The Agᵢ defect in chalcopyrite AgAlSe₂ (in the growth limit that most favours this defect) was studied in r2SCAN with HSE06 band edges, where its defect formation energy at the valence band maximum (q = +1) equals -0.02 eV, its defect formation energy at the valence band maximum (q = 0) equals 2.25 eV and its defect formation energy at the valence band maximum (q = -1) equals 4.77 eV.
Within r2SCAN+rVV10 with HSE06 band edges, the Hᵢ defect in monoclinic SnGeS₃ (P2₁/c) (in the growth limit that most favours this defect) is found to have a defect formation energy at the valence band maximum (q = +1) of 0.42 eV, a defect formation energy at the valence band maximum (q = 0) of 2.07 eV and a defect formation energy at the valence band maximum (q = -1) of 2.65 eV.
Within r2SCAN+rVV10 with HSE06 band edges, the S_Cl defect in triclinic C₁₁H₁₆Cl₃N₅Pd (P1̄) (Wyckoff position 2i (0.05, 0.89, 0.79), chemical potentials set by the decomposition products) is found to have a defect formation energy at the valence band maximum (q = 0) of 0.59 eV and a defect formation energy at the valence band maximum (q = -1) of 2.81 eV.
Within r2SCAN with HSE06 band edges, the N_O defect in monoclinic Ta₂O₃(TeO₃)₂ (P2₁/c) (Wyckoff position 4e (0.28, 0.07, 0.91), at the chemical potential limit most favorable to the defect) is found to have a defect formation energy at the valence band maximum (q = +3) of -1.64 eV, a defect formation energy at the valence band maximum (q = +2) of 0.12 eV, a defect formation energy at the valence band maximum (q = 0) of 4.17 eV and a defect formation energy at the valence band maximum (q = -1) of 6.01 eV.
V on W's site in Ba2CaWO6 (I4/m) (in the growth that favours it most) was studied in r2SCAN with HSE06 band edges (remark: further charges may be stable), where its defect formation energy at the valence band maximum (q = -1) equals 2.91 eV and its defect formation energy at the valence band maximum (q = -2) equals 6.65 eV.
Within r2SCAN with HSE06 band edges, the F_O defect in monoclinic Lu(SeO₃)F (P2₁/m) (Wyckoff position 2e (0.08, 0.25, 0.47), at the chemical potential limit most favorable to the defect) is found to have a defect formation energy at the valence band maximum (q = +1) of -0.82 eV, a defect formation energy at the valence band maximum (q = 0) of 1.42 eV and a defect formation energy at the valence band maximum (q = -1) of 4.67 eV.
Within r2SCAN with HSE06 band edges, the Cl_O defect in trigonal AlGeO₃ (P3̄1m) (in the growth limit that most favours this defect) (remark: further charges may be stable) is found to have a defect formation energy at the valence band maximum (q = 0) of 2.96 eV and a defect formation energy at the valence band maximum (q = -1) of 6.46 eV.
O vacancy in dehydroxylated pyrophyllite (Al2Si4O11) (P-1) (site 1a at 0 0 0, in the growth that favours it most) was studied in r2SCAN+rVV10 with HSE06 band edges, where its defect formation energy at the valence band maximum (q = +2) equals -2.64 eV, its defect formation energy at the valence band maximum (q = +1) equals -0.84 eV, its defect formation energy at the valence band maximum (q = 0) equals 1.38 eV and its defect formation energy at the valence band maximum (q = -1) equals 7.47 eV.
Interstitial O in Mg2HfO4 (C2/m) (in the growth that favours it most) was studied in r2SCAN with HSE06 band edges (remark: further charges may be stable), where its defect formation energy at the valence band maximum (q = +2) equals 1.84 eV, its defect formation energy at the valence band maximum (q = +1) equals 1.20 eV, its defect formation energy at the valence band maximum (q = 0) equals 2.30 eV, its defect formation energy at the valence band maximum (q = -1) equals 4.70 eV and its defect formation energy at the valence band maximum (q = -2) equals 7.16 eV.
The Na_Sr defect in rock-salt SrSe (in the growth limit that most favours this defect) was studied in r2SCAN+rVV10 with HSE06 band edges (remark: further charges may be stable), where its defect formation energy at the valence band maximum (q = +1) equals 1.60 eV, its defect formation energy at the valence band maximum (q = 0) equals 1.00 eV and its defect formation energy at the valence band maximum (q = -1) equals 1.39 eV.
Within r2SCAN with HSE06 band edges, Fe on Y's site in YBiO3 (R3c) (in the growth that favours it most) (remark: further charges may be stable) is found to have a defect formation energy at the valence band maximum (q = -1) of 3.82 eV and a defect formation energy at the valence band maximum (q = -2) of 7.34 eV.
Within r2SCAN with HSE06 band edges, the Zn_Hg defect in tetragonal ordered Hg₀.₅Zn₀.₅S (P4̄m2) (in the growth limit that most favours this defect) is found to have a defect formation energy at the valence band maximum (q = +2) of 0.45 eV and a defect formation energy at the valence band maximum (q = 0) of -0.05 eV.
Within r2SCAN with HSE06 band edges, N on O's site in parawollastonite (CaSiO3) (P21/c) (site 4e at 0.27 0.12 0.39, in the growth that favours it most) is found to have a defect formation energy at the valence band maximum (q = +1) of 0.95 eV, a defect formation energy at the valence band maximum (q = 0) of 2.18 eV and a defect formation energy at the valence band maximum (q = -1) of 5.06 eV.
Within r2SCAN with HSE06 band edges, the Ge_Bi defect in BGO (Bi₄Ge₃O₁₂) (in the growth limit that most favours this defect) is found to have a defect formation energy at the valence band maximum (q = +1) of -0.04 eV, a defect formation energy at the valence band maximum (q = 0) of 2.03 eV and a defect formation energy at the valence band maximum (q = -1) of 4.19 eV.
The V_Ba defect in orthorhombic Ba₂ZnSb₂ (Ibam) (in the growth limit that most favours this defect) was studied in r2SCAN+rVV10 with HSE06 band edges, where its defect formation energy at the valence band maximum (q = 0) equals 1.94 eV, its defect formation energy at the valence band maximum (q = -1) equals 1.96 eV and its defect formation energy at the valence band maximum (q = -2) equals 2.04 eV.
Li on Ca's site in CaBi2Ta2O9 (Cmc21) (in the growth that favours it most) was studied in r2SCAN with HSE06 band edges, where its defect formation energy at the valence band maximum (q = +1) equals 1.49 eV and its defect formation energy at the valence band maximum (q = -1) equals 2.42 eV.
Within r2SCAN with HSE06 band edges, O on Se's site in ullmannite-type IrSbSe (P213) (in the growth that favours it most) is found to have a defect formation energy at the valence band maximum (q = 0) of 1.59 eV.
The As_C defect in monoclinic B₄C (Cm) (Wyck. 2a, frac. coords. 0.2 0 0.99, most defect-favoring growth limit) was studied in r2SCAN with HSE06 band edges, where its defect formation energy at the valence band maximum (q = +1) equals 1.68 eV, its defect formation energy at the valence band maximum (q = 0) equals 5.14 eV and its defect formation energy at the valence band maximum (q = -1) equals 8.04 eV.
Within r2SCAN with HSE06 band edges, the Te_As defect in tetragonal Ta₄Co₅As₅ (I4̄) (2c site at fractional coordinates (0, 0.5, 0.25), growth optimized for forming this defect) is found to have a defect formation energy at the valence band maximum (q = +1) of -0.74 eV and a defect formation energy at the valence band maximum (q = 0) of 1.09 eV.
Within r2SCAN+rVV10 with HSE06 band edges, the Li_Cd defect in wurtz-kesterite Ag₂CdSnS₄ (in the growth limit that most favours this defect) (remark: further charges may be stable) is found to have a defect formation energy at the valence band maximum (q = +1) of 0.98 eV and a defect formation energy at the valence band maximum (q = -1) of 1.13 eV.
The Mg_In defect in monoclinic InAl₂Sb₃ (Cc) (in the growth limit that most favours this defect) was studied in r2SCAN+rVV10 with HSE06 band edges, where its defect formation energy at the valence band maximum (q = 0) equals 0.86 eV and its defect formation energy at the valence band maximum (q = -1) equals 0.89 eV.
The V_La defect in rhombohedral KLaTe₂ (R3̄m) (in the growth limit that most favours this defect) was studied in r2SCAN+rVV10 with HSE06 band edges (remark: further charges may be stable), where its defect formation energy at the valence band maximum (q = +3) equals 1.10 eV, its defect formation energy at the valence band maximum (q = +2) equals 1.26 eV, its defect formation energy at the valence band maximum (q = +1) equals 1.67 eV, its defect formation energy at the valence band maximum (q = 0) equals 3.12 eV, its defect formation energy at the valence band maximum (q = -1) equals 3.65 eV and its defect formation energy at the valence band maximum (q = -2) equals 4.37 eV.
Within r2SCAN with HSE06 band edges, the V_Al defect in tetragonal Ag₂AlBSe₄ (I4̄) (in the growth limit that most favours this defect) (remark: further charges may be stable) is found to have a defect formation energy at the valence band maximum (q = +3) of 1.15 eV, a defect formation energy at the valence band maximum (q = +2) of 1.01 eV, a defect formation energy at the valence band maximum (q = +1) of 1.41 eV and a defect formation energy at the valence band maximum (q = -3) of 4.70 eV.
Within r2SCAN with HSE06 band edges, the V_Ru defect in orthorhombic RuAsP (Pmn2₁) (in the growth limit that most favours this defect) (remark: further charges may be stable) is found to have a defect formation energy at the valence band maximum (q = 0) of 3.02 eV, a defect formation energy at the valence band maximum (q = -1) of 3.77 eV and a defect formation energy at the valence band maximum (q = -2) of 4.78 eV.